DFT results

Crystal; Space group; Functional; Remark; Magnetic moment per formula unit [μB]
Ca4Cu3AgCo2O4S4; C222; BEEF-vdW; "doubtful; another spin order may be lower"; 3.26